DFT (PBE) gives B2 TlMg (Pm-3m) a volume of the unit cell (Z = 1) of 51.94 Å³.
MACE-MPA-0 (machine-learned potential) predicts that Sr2Mo4Si3GeC2 (I4mm) has a unit cell volume of 406.4 Å³ and a number of formula units Z of 2.